Q: What does HSE06 give for TiMoSi2 [Pmn21]?
A: The calculated energy gap is 0.00 eV.

Task: estimate the r2SCAN+rVV10 result for Y4Se7 [P-42m, tetragonal].
Answer: calculated energy gap 0.00 eV

Task: estimate the HSE06 result for Bi5AgS8 [F-43m, cubic].
Answer: calculated energy gap 2.09 eV

Task: estimate the HSE06 result for PuPaLi2O6 [R-3, rhombohedral].
Answer: calculated energy gap 2.89 eV

Task: estimate the HSE06 result for ZrCo2Si2 [I4/mmm, tetragonal] (+3% biaxial strain in the (100) plane).
Answer: calculated energy gap 0.00 eV

Task: estimate the r2SCAN result for Ta6Nb5Rh [Immm].
Answer: calculated energy gap 0.00 eV

Q: What does r2SCAN give for NiZr4P [I422, tetragonal]?
A: The calculated energy gap is 0.00 eV.

Q: What does r2SCAN+rVV10 give for MgCdZn2Te4 [P3m1]?
A: The calculated energy gap is 1.66 eV.

Q: What does r2SCAN+rVV10 give for PbSrGeS4 [P21/m, monoclinic]?
A: The calculated energy gap is 2.07 eV.

Q: What does HSE06 give for AgW2Ta2 [I4/mmm, tetragonal]?
A: The calculated energy gap is 0.00 eV.

Task: estimate the HSE06 result for CdAg2Br2Cl2 [Pmn21, orthorhombic].
Answer: calculated energy gap 2.87 eV

Q: What does r2SCAN give for GaZr2Ge3 [Amm2, orthorhombic]?
A: The calculated energy gap is 0.00 eV.